{"compound": "Mg2CdZnO4", "space_group": "I-42m, tetragonal", "system": "fluorine incorporated on the oxygen sublattice (F(O)), in the growth limit that most favours this defect", "method": "r2SCAN with HSE06 band edges", "formation energy with Fermi level at valence band top (charge +1) [eV]": -1.77, "formation energy with Fermi level at valence band top (charge 0) [eV]": 1.15}
{"compound": "γ-lithium metaborate", "system": "zinc incorporated on the lithium sublattice (Zn(Li)), in the growth limit that most favours this defect", "method": "r2SCAN with HSE06 band edges", "remark": "further charges may be stable", "formation energy with Fermi level at valence band top (charge +1) [eV]": -3.11, "formation energy with Fermi level at valence band top (charge 0) [eV]": 4.00, "formation energy with Fermi level at valence band top (charge -1) [eV]": 10.92}
{"compound": "Y3ScO6", "space_group": "Ia-3, cubic", "system": "nitrogen incorporated on the oxygen sublattice (N(O)), in the growth limit that most favours this defect", "method": "r2SCAN with HSE06 band edges", "remark": "further charges may be stable", "formation energy with Fermi level at valence band top (charge +3) [eV]": -2.18, "formation energy with Fermi level at valence band top (charge +2) [eV]": -0.82, "formation energy with Fermi level at valence band top (charge 0) [eV]": 2.31, "formation energy with Fermi level at valence band top (charge -1) [eV]": 4.69}
{"compound": "C4H4CaO6", "space_group": "C2/c", "system": "S on O's site, site 8f at 0.1 0.46 0.8, in equilibrium with the phases into which the crystal would decompose", "method": "r2SCAN+rVV10 with HSE06 band edges", "formation energy with Fermi level at valence band top (charge 0) [eV]": 1.25}